## AgAlSiTe₃Se (P1)
LDA results
volume of the unit cell (Z = 1): 189.8 Å³

## Mg₂SnSiO₆ (R3)
SevenNet-0 (machine-learned potential) results
volume of the unit cell (hexagonal axes): 311.0 Å³
number of formula units Z: 3

## RbZnSb (P63/mmc)
HSE06 results
volume of the unit cell: 204.9 Å³
number of atoms in the cell: 6

## Ti₄O (Pm3̄m)
r2SCAN results
volume of the unit cell (5 atoms): 71.32 Å³
volume per atom: 14.26 Å³

## Ge₄S₂SeTe (Pm)
r2SCAN+rVV10 results
volume of the unit cell: 190.0 Å³
number of formula units Z: 1

## Sc3FeRu2Si3 (Amm2)
r2SCAN results
volume of the unit cell (Z = 2): 273.2 Å³
volume per atom: 15.18 Å³

## Sr2Mg3ZnGe4 (P-4m2)
r2SCAN results
volume of the unit cell: 225.3 Å³
number of formula units Z: 1

## Sc₂AlN₃ (Immm)
PET-MAD-S 1.6 (machine-learned potential) results
volume of the unit cell (Z = 2): 124.2 Å³

## Tl₂AcPuO₆ (C2/m)
r2SCAN+U results
volume of the unit cell (20 atoms): 352.6 Å³
volume per atom: 17.63 Å³

## Ba₄Hf₃O₁₀ (I4/mmm)
HSE06 results
volume of the unit cell (Z = 2): 524.6 Å³

## TiNbSi₂ (Pmc2₁)
r2SCAN results
volume of the unit cell (8 atoms): 120.3 Å³
volume per atom: 15.04 Å³

## YScAsTe (Cm)
MACE-MPA-0 (machine-learned potential) results
volume of the unit cell (24 atoms): 601.4 Å³
volume per atom: 25.06 Å³